r2SCAN meta-GGA gives CaLaRh2In4 (space group Amm2) a reflection dip wavelength λ_dip of 520 nm and a reflectance R(λ_dip) of 45 %.
r2SCAN meta-GGA gives AgAcPH (space group P4/nmm) (+1.2% shear strain between [100] and [001]) a computed lowest direct bandgap of 0.386 eV.
r2SCAN+U gives CsSrCrF6 (space group Imma) an enthalpy of formation of -3.5 eV per atom.
r2SCAN+rVV10 shifted to the HSE06 gap predicts that Cu2HfSe3 (space group P21/m) has an index of refraction for b-polarized light (589 nm) of 2.86, a n(589 nm) at 37° from the a axis of 3.08 and a refractive index at 589 nm at 49° to the c axis of 3.66.
r2SCAN with HSE06 band edges predicts that Cl on O's site in RbTmO2 (space group R-3m) (remark: further charges may be stable; 4f levels left out) has a (+1/0) charge transition level below the CBM of 0.04 eV.
SevenNet-l3i5 (machine-learned potential) predicts that GaTaO4 (space group P21212) has a volume per atom of 11 Å^3/atom.
r2SCAN meta-GGA predicts that NbPdB (space group Cmcm) has an interband ε2 averaged over 800–2500 nm of 31.
r2SCAN+D3(BJ) gives Ta2GeSeTe (space group P3m1) a computed VBM–CBM gap of 0.0 eV.